Calculations on BaPt2Sn in Pnma with r2SCAN yield a ρ × λ (worst axis) of 42.1 ×10⁻¹⁶ Ω m².

Calculations on orthorhombic YTi2 in No. 63 with r2SCAN yield a ρ × λ (worst axis) of 48.2 ×10⁻¹⁶ Ω m².

With r2SCAN, we obtain for hexagonal BaPd2Al9 in No. 191 a ρ × λ (worst axis) of 22.7 ×10⁻¹⁶ Ω m².

With r2SCAN, we obtain for Hg in R-3m a ρ × λ (worst axis) of 14.0 ×10⁻¹⁶ Ω m².